Calculated properties

When Li2MgSn (F-43m) is calculated with r²SCAN+rVV10, the net moment per formula unit is 0.00 μB. We ran DFT-r2SCAN on the cerium magnesium nitride Ce4MgN5 (I4/mmm) (remark: the magnetic order is undecided) and found that its net magnetic moment is 0.00 μB/formula unit. We ran r²SCAN+rVV10 on the zinc selenide ZnSe (P4_2/mnm) and found that its magnetic moment is 0.00 μB per formula unit. We ran DFT-HSE06 on the strontium tantalum oxide Sr2Ta2O7 (Cmcm) and found that its total spin moment is 0.00 μB/formula unit.